Simulation summary

We ran r²SCAN+rVV10 on C6H7NO3S [Pca21] and found that its electron mass parallel to the a-axis is 2.8 m₀, its conduction-band effective mass along b is 4.0 m₀ and its electron effective mass along the c axis is 26 m₀.
We ran DFT (r2SCAN) on LiCuPtO4 [Imma] and found that its electron mass parallel to the a-axis is 3.4 m₀, its conduction-band effective mass along b is 18 m₀ and its electron effective mass along the c axis is 27 m₀.